SrPbV2O8 (space group P-3) by PET-OMat-S (machine-learned potential) => GH 11.65 GPa, modulus of elasticity (Hill average) 32.64 GPa, c11 89.74 GPa, c12 41.62 GPa, c13 35.82 GPa, c33 86.61 GPa
Ta2TiSi3C6 (space group #156), +3.6% shear strain between [0001] and [11-20] by HSE06 (remark: doubtful: the cell isn't fully relaxed) => N(E) within ~0.4 eV of EF 0.241 states/eV per atom, strain energy Es 2.516 meV atom⁻¹, shear component of the stress tensor 2.006 GPa
Tl3PS4 (space group Pnma) by r2SCAN+rVV10 => second-order elastic constant C11 35.4 GPa, second-order elastic constant C12 17.5 GPa, second-order elastic constant C13 16.6 GPa, second-order elastic constant C22 32.4 GPa, second-order elastic constant C23 17.6 GPa, second-order elastic constant C33 39.5 GPa
intermetallic YSc3Ru2 (space group #123) by r²SCAN => interband ε2 averaged over 800–2500 nm 34
Hg(PF6)Br (space group #1) by r2SCAN+rVV10 shifted to the HSE06 gap => long-wavelength refractive index 1.73, high-frequency relative permittivity 3.00, RI at 589 nm 1.79, birefringence Δn at long wavelengths 0.459, birefringence Δn at 589 nm 0.571, Abbe number Vd 15
Nb4Co3Ir (space group Pm) by MACE-MPA-0 (machine-learned potential) (remark: doubtful: the cell and its end members may not have kept one structure) => alloy formation enthalpy from the Pnma parent compounds NbCo and NbIr 6.576 meV atom⁻¹
scandium iridium germanide (Sc2IrGe2) (space group #12) by r²SCAN => germanium 4p occupation number per atom 3.1, EF-referenced center of mass of the occupied Ge 4p partial DOS -3.48 eV
Pa2O4F (space group #166), neutral V_O by r²SCAN => net moment change per monovacancy (ΔM_vac) 0.25 μ_B
hcp Ar, at 4 GPa by evGW0@r2SCAN => calculated energy gap 13.90 eV; vs measured: Ar (solid) at ambient pressure: band gap 14.2 eV (ionization to conduction band bottom)
potassium scandium uranium selenide (K3Sc2USe6) (space group #12) by r2SCAN+rVV10 => hole mass along the b-axis 13 m_0, hole effective mass along the a axis 14 m_0
SrBi2Nb2O9 (space group Cmc21), N on O's site, site 8b at 0.08 0.48 0.2 by r2SCAN with HSE06 band edges (remark: further charges may be stable) => number of unpaired electrons (q = +3) 2, number of unpaired electrons (q = -1) 0.00
LiOH·H2O (space group #12) by r2SCAN+rVV10 => oxygen 2p occupation number per atom 5.1, band center ε_2p − E_VBM of occupied O states -2.45 eV, hydrogen 1s occupation number per atom 0.4, band center ε_1s − E_VBM of occupied H states -5.65 eV
potassium calcium plutonium fluoride (KCaPuF6) (space group #163) by r2SCAN+U => heat of formation -3.83 eV per atom
silver copper tantalum selenide (AgCu2TaSe4) (space group #111), p-type carriers by r2SCAN + SOC => thermoelectric power (TEP) at room temperature with doping of 1e+18 per cubic centimetre 527 uV/K, thermoelectric power (TEP) at room temperature with doping of 1e+19 per cubic centimetre 333 uV/K, thermoelectric power (TEP) at room temperature with doping of 1e+20 per cubic centimetre 159 uV/K, thermoelectric power (TEP) at room temperature with doping of 1e+21 per cubic centimetre 58 uV/K
NaIn5Br6 (space group C2/m) by r2SCAN+rVV10 => heat of formation -0.87 eV per atom
barium gold tin germanide (BaAuSn2Ge) (space group #107) by r²SCAN (remark: metallic, and in good metals electrons carry most of the heat) => ratio of bulk modulus to shear modulus 1.98, compressional wave velocity 3.52 km/s, S-wave velocity VS 1.94 km/s, Debye sound velocity vD 2.16 km/s, characteristic Debye temperature Θ 216 K, minimum lattice contribution to the thermal conductivity 0.46 W/m-K
alpha-YSF (space group P4/nmm) by r²SCAN => average on-site force constant of Y 153 N/m, average on-site force constant of S 132 N/m, average on-site force constant of F 89 N/m
indium aluminum gallium antimonide (In3Al2GaSb6) (space group #157), -0.75% biaxial strain in the (0001) plane by LDA => average volume per atom 30.5 Å³ per atom
Ta3N2 (space group R-3c) by GGA-PBEsol => lowest zone-centre optic mode frequency (negative when imaginary) 121.0 1/cm, phonon contribution to the basal-plane electrical resistivity at room temperature 41.71 μΩ cm, phonon-limited resistivity along the c axis at room temperature 36.99 μΩ cm, electron-phonon coupling constant λ 0.681, mean free path of electrons at room temperature 3.272 nm
Fm-3m NaCl(100) on P-4m2 AlGaAs2(001) [zincblende (100)] by r2SCAN+rVV10 => work of separation 0.407 J m-2, shortest distance across the interface 2.93 Å, interfacial dipole energy -1.11 eV
Sr2PtGa3 (space group Pmm2) by r²SCAN => ρλ product along the least favorable axis 17.4 ×10⁻¹⁶ Ω m²
yttrium gold antimonide (YAu2Sb) (space group #160) by r²SCAN => antimony 5p occupation number per atom 3.8, EF-referenced center of mass of the occupied Sb 5p partial DOS -3.20 eV
Ca5ZnO6 (space group C2/m), Al on Zn's site, in the growth that favours it most by r2SCAN with HSE06 band edges => formation energy (EF = Eg/2) 0.44 eV
intermetallic TiPt4Al3 (space group #139), on the lattice of TiRu4Al3 by r²SCAN => average nearest-neighbor distance ⟨dNN⟩ 2.589 Å, avg. NN distance at the Pt site (14 neighbors) 2.774 Å